DFT results

TiSi (110) deposited on WC (101̄0) by r2SCAN+rVV10 -> work of separation 3.57 J/m², shortest distance across 1.85 Å, contact potential -1.36 eV
Rh (111) deposited on IrO₂ (101) by r2SCAN+rVV10 -> work of separation 3.11 J/m², shortest distance across 1.98 Å, contact potential -0.132 eV
Mg₂Ge (110) deposited on cubic ZnS (110) by r2SCAN+rVV10 -> work of separation 0.710 J/m², shortest distance across 2.40 Å, interface dipole -0.463 eV
hexagonal CdSe (112̄0) deposited on MgCN₂ (112̄0) by r2SCAN+rVV10 -> work of separation 0.659 J/m², shortest distance across 2.35 Å, interface dipole 0.662 eV
Fm-3m Ag(110) on Fd-3m ZnAl2S4(110) by r2SCAN+rVV10 (remark: this method failed a lab check: work of separation) -> work of separation 0.756 J/m²
Si-terminated La₂SiO₅ (010) (X1 oxyorthosilicate structure) with a CuPd (110) overlayer by r2SCAN+rVV10 (remark: this method failed a lab check: a work of adhesion's change between two substrates) -> work of separation 1.00 J/m², work of adhesion (at most twice the metal's surface energy) 1.00 J/m², contact angle 119 degrees
Ba₃As₂O₈ (011̄2) deposited on Ge (110) by r2SCAN+rVV10 -> work of separation 0.742 J/m², shortest distance across 2.05 Å, interface dipole -2.10 eV
Sn (100) deposited on Cu₃VSe₄ (110) by r2SCAN+rVV10 (remark: this method failed a lab check: work of separation) -> work of separation 0.74 J/m²
Mo₂B (101) deposited on Nb₂O₅ (100) by r2SCAN+rVV10 (remark: this method failed a lab check: work of separation) -> work of separation 2.29 J/m²